DFT results

compound, symmetry, functional, result
Sb2SeTe2, C2/m, vdW-DF3-opt1, volume of the conventional unit cell 302.9 Å³; number of atoms in the cell 10; volume per atom 30.29 Å³
Y2Sc5N7, C2/m, DFT-PBEsol, volume of the conventional unit cell 336.8 Å³; number of atoms in the cell 28
C8H10N4O2, P-1, r²SCAN+rVV10, volume of the conventional unit cell 420.5 Å³; number of atoms in the cell 48
CdRhNiIn, F-43m, DFT-HSE06, volume of the conventional unit cell (16 atoms) 251.1 Å³
Hf2Nb2B3, C2/m, DFT-PBEsol, volume of the conventional unit cell 201.7 Å³; number of formula units Z 2
K2AlO2F, P-3m1, DFT-PBEsol, volume of the conventional unit cell (6 atoms) 75.84 Å³; volume per atom 12.64 Å³
C20H22B2N2O14, P-1, r²SCAN+rVV10, volume of the conventional unit cell 523.2 Å³; number of atoms in the cell 60
Ag2Hg2P2Se3S5, P1, DFT-r2SCAN, volume of the conventional unit cell 329.4 Å³; number of formula units Z 1
Ti4NbCo, C2/m, DFT-r2SCAN, volume of the conventional unit cell (Z = 2) 191.6 Å³
Ta2NbMo5, I4/mmm, DFT-r2SCAN, volume of the conventional unit cell 262.1 Å³; number of atoms in the cell 16
RhCu, Pm-3m, optB86b-vdW, volume of the conventional unit cell (2 atoms) 25.74 Å³; volume per atom 12.87 Å³
Zr4Au4AlGa3, P-43m, DFT-r2SCAN, volume of the conventional unit cell (12 atoms) 246.6 Å³
AuLi, P213, DFT-HSE06, volume of the conventional unit cell (8 atoms) 123.9 Å³
LuAlO3, R32, MS1, volume of the conventional unit cell (hexagonal axes) 331.2 Å³; number of atoms in the cell 30; volume per atom 11.04 Å³
In2O2ClBr, Pmm2, PBE+D3(BJ), volume of the conventional unit cell 123.8 Å³; number of formula units Z 1
YPt4Al4, P4/nmm, DFT-r2SCAN, volume of the conventional unit cell 298.6 Å³; number of formula units Z 2
AgNaZnSiTe4, I-4, SCAN+rVV10, volume of the conventional unit cell 491.1 Å³; number of atoms in the cell 16
layered perovskite Cs3Sb2Br9, -, DFT-r2SCAN, volume of the conventional unit cell (Z = 1) 539.7 Å³
Zr3SnN, Cmcm, PET-OMAD-S (machine-learned potential), volume of the conventional unit cell 357.5 Å³; number of formula units Z 4
CsKS3, Cmc21, DFT-PBEsol, volume of the conventional unit cell (20 atoms) 590.6 Å³
Ba2RhNbO6, Fm-3m, Hartree-Fock, volume of the conventional unit cell 540.9 Å³; number of formula units Z 4
Cs3Ag3P2, Cmcm, DFT-r2SCAN, volume of the conventional unit cell (Z = 4) 1040 Å³
ThNF, R-3m, r²SCAN+rVV10, volume of the conventional unit cell (hexagonal axes) 280.6 Å³; number of atoms in the cell 18; volume per atom 15.59 Å³
RuIr3Zn12, P-6m2, DFT-r2SCAN, volume of the conventional unit cell 217.0 Å³; number of formula units Z 1
Ir2PtNiAl2, P4mm, DFT-HSE06, volume of the conventional unit cell 79.10 Å³; number of formula units Z 1
CeMn2Si2, I4/mmm, DFT-r2SCAN, volume of the conventional unit cell 178.1 Å³; number of formula units Z 2
Ca3AsN, Im-3, DFT-r2SCAN, volume of the conventional unit cell (Z = 8) 852.8 Å³
CaYCuSe3, Cmcm, DFT-r2SCAN, volume of the conventional unit cell (Z = 4) 559.0 Å³
HfZrSnTe6, P3m1, DFT (LDA), volume of the conventional unit cell 262.0 Å³; number of formula units Z 1
Na2YScSe4, P2/m, DFT-r2SCAN, volume of the conventional unit cell 194.5 Å³; number of formula units Z 1
La3GaTe2, Fddd, r²SCAN+rVV10, volume of the conventional unit cell 3184 Å³; number of atoms in the cell 96
Ge2Sb2S5, Cm, PET-OMat-S (machine-learned potential), volume of the conventional unit cell (Z = 2) 438.5 Å³